Calculated properties

- delta-Sb2Te: r2SCAN+rVV10 thermal expansion at 300 K (a) 8.6 ppm/K, thermal expansion at 300 K (b) 8.6 ppm/K, thermal expansion at 300 K (c) 27.0 ppm/K